DFT results

YTa₂N₄ (Cmcm) by DFT-r2SCAN → field gradient Vzz (Y) 8.64 ×10²¹ V/m², field gradient's asymmetry (Y) 0.46, field gradient Vzz (Ta) -15.3 ×10²¹ V/m², field gradient's asymmetry (Ta) 0.07, quadrupole coupling size (Ta) 1176 MHz, highest NQR line (Ta) 252 MHz
SrCaInN (Cmcm) by DFT-r2SCAN → field gradient Vzz (Sr) 9.14 ×10²¹ V/m², field gradient's asymmetry (Sr) 0.10, quadrupole coupling size (Sr) 67.4 MHz, highest NQR line (Sr) 11.2 MHz, field gradient Vzz (Ca) -3.79 ×10²¹ V/m², field gradient's asymmetry (Ca) 0.47
Nb₂Co₇ (Fmmm) by DFT-r2SCAN → field gradient Vzz (Nb) -2.81 ×10²¹ V/m², field gradient's asymmetry (Nb) 0.08, quadrupole coupling size (Nb) 21.8 MHz, highest NQR line (Nb) 3.62 MHz
Y₂PdAu₃ (Pmm2) by DFT-r2SCAN → field gradient Vzz (Pd) -13.0 ×10²¹ V/m², field gradient's asymmetry (Pd) 0.55, quadrupole coupling size (Pd) 208 MHz, highest NQR line (Pd) 59.2 MHz
Na₃RuCl₇ (Cm) by r2SCAN+rVV10 → field gradient Vzz (Ru) 19.9 ×10²¹ V/m², field gradient's asymmetry (Ru) 0.23, quadrupole coupling size (Ru) 222 MHz, highest NQR line (Ru) 65.9 MHz
MnCoZn (I4mm) by DFT-r2SCAN → field gradient Vzz (Mn) 1.15 ×10²¹ V/m², field gradient's asymmetry (Mn) 0.00, quadrupole coupling size (Mn) 9.22 MHz, highest NQR line (Mn) 2.76 MHz, field gradient Vzz (Co) 1.25 ×10²¹ V/m², field gradient's asymmetry (Co) 0.00
Fr₂NaYbAt₆ (Fm-3m) by r2SCAN+rVV10 → field gradient Vzz (Fr) -0.03 ×10²¹ V/m², field gradient Vzz (Na) 0.09 ×10²¹ V/m², field gradient's asymmetry (Na) 0.00, quadrupole coupling size (Na) 0.223 MHz, highest NQR line (Na) 0.111 MHz, field gradient Vzz (At) 31.8 ×10²¹ V/m²
Zr₂RhZn (P4/mmm) by DFT-r2SCAN → field gradient Vzz (Zr) -5.40 ×10²¹ V/m², field gradient's asymmetry (Zr) 0.70, quadrupole coupling size (Zr) 23.0 MHz, highest NQR line (Zr) 6.39 MHz, field gradient Vzz (Rh) 4.90 ×10²¹ V/m², field gradient's asymmetry (Rh) 0.00
CdAsCl (P2₁/m) by r2SCAN+rVV10 → field gradient Vzz (Cl) -6.71 ×10²¹ V/m², field gradient's asymmetry (Cl) 0.08, quadrupole coupling size (Cl) 13.3 MHz, highest NQR line (Cl) 6.64 MHz
Y₂MgMnO₆ (C2/m) by r2SCAN+U → field gradient Vzz (Y) -8.78 ×10²¹ V/m², field gradient's asymmetry (Y) 0.59, field gradient Vzz (Mg) 0.83 ×10²¹ V/m², field gradient's asymmetry (Mg) 0.76, quadrupole coupling size (Mg) 3.98 MHz, highest NQR line (Mg) 1.09 MHz
Ti₆PtBi (Pm-3) by DFT-r2SCAN → field gradient Vzz (Ti) -4.10 ×10²¹ V/m², field gradient's asymmetry (Ti) 0.02, quadrupole coupling size (Ti) 24.5 MHz, highest NQR line (Ti) 5.24 MHz
CaAu4Zn2 (I4/mmm) by DFT-r2SCAN → field gradient Vzz (Ca) 0.66 ×10²¹ V/m², field gradient's asymmetry (Ca) 0.00, quadrupole coupling size (Ca) 0.647 MHz, highest NQR line (Ca) 0.139 MHz, field gradient Vzz (Zn) -0.18 ×10²¹ V/m², field gradient's asymmetry (Zn) 0.00
Y₂Ru₃Rh (R-3m) by DFT-r2SCAN → field gradient Vzz (Y) -0.93 ×10²¹ V/m², field gradient's asymmetry (Y) 0.00, field gradient Vzz (Ru) 3.49 ×10²¹ V/m², field gradient's asymmetry (Ru) 0.59, quadrupole coupling size (Ru) 38.8 MHz, highest NQR line (Ru) 11.0 MHz
Sc₈CN₃ (R-3m) by DFT-r2SCAN → field gradient Vzz (C) 0.76 ×10²¹ V/m², field gradient's asymmetry (C) 0.00, field gradient Vzz (N) 0.82 ×10²¹ V/m², field gradient's asymmetry (N) 0.76, quadrupole coupling size (N) 0.403 MHz, highest NQR line (N) 0.379 MHz
BaNi₃Si₂ (P6₃/mmc) by DFT-r2SCAN → field gradient Vzz (Ba) -20.6 ×10²¹ V/m², field gradient's asymmetry (Ba) 0.00, quadrupole coupling size (Ba) 117 MHz, highest NQR line (Ba) 58.7 MHz, field gradient Vzz (Si) 1.49 ×10²¹ V/m², field gradient's asymmetry (Si) 0.00
Ca₂NiRhO₆ (C2/m) by r2SCAN+U → field gradient Vzz (Ca) -2.94 ×10²¹ V/m², field gradient's asymmetry (Ca) 0.41, quadrupole coupling size (Ca) 2.90 MHz, highest NQR line (Ca) 0.610 MHz, field gradient Vzz (Ni) -0.20 ×10²¹ V/m², field gradient's asymmetry (Ni) 0.35